DFT results

hexagonal C1 Nb2 Si1 (P63/mmc, hexagonal)
functional: DFT-r2SCAN
plasma frequency: 4.45 eV
root mean square (RMS) electron velocity on the Fermi surface: 5.94 ×10⁵ m/s
product of electrical resistivity ρ and carrier mean free path λ: 15.6 ×10⁻¹⁶ Ω m²
smallest principal plasma frequency: 3.84 eV
ħω_p (max): 5.46 eV
ρ × λ (best axis): 10.7 ×10⁻¹⁶ Ω m²

LiSrLaTi3O9 (P3m1)
functional: DFT-r2SCAN
atomic volume: 12 Å^3/atom

trigonal F6 K1 Rb1 Tc1 (P-31c, trigonal)
functional: DFT-r2SCAN
F 2p electron count per atom (filled states): 5.6
VBM-referenced center of mass of the occupied F 2p partial DOS: -3.98 eV

orthorhombic Ba3 Pd2 Sb3 (Cmcm, orthorhombic)
functional: r²SCAN+rVV10
DOS(EF): 0.42 per eV per atom